Computed values

r2SCAN gives Sr2La2Cr3MoO12 (C2/m) a volume of the conventional unit cell (40 atoms) of 474.0 Å³. r2SCAN gives ZnPd12Ni3 (P4/mmm, No. 123) a volume of the conventional unit cell of 226.2 Å³ and a number of formula units Z of 1. MACE-MPA-0 (machine-learned potential) gives SnBa2GeO6 (P21, No. 4) a volume of the conventional unit cell of 369.8 Å³ and a number of formula units Z of 2. r2SCAN+rVV10 predicts that cadmium iodide (P-3m1, No. 164) has a volume of the conventional unit cell of 430.6 Å³ and a number of atoms in the cell of 12.